Simulation summary

Calculations on α-PbO2 (space group Pbcn) with LDA (remark: doubtful: it relaxed to a cell whose proportions differ from the given one's by over 8%) yield a conventional cell volume of 156.9 Å³ and a number of atoms in the cell of 12.
With HSE06, we obtain for PtSeO4 (space group Cmcm) a conventional cell volume of 286.0 Å³, a number of atoms in the cell of 24 and a volume per atom of 11.92 Å³.
With r2SCAN, we obtain for BaZrN2 (space group P4/nmm) a conventional cell volume (8 atoms) of 146.1 Å³.
Calculations on ZrPtNi4 (space group F-43m) with LDA yield a conventional cell volume (Z = 4) of 292.7 Å³.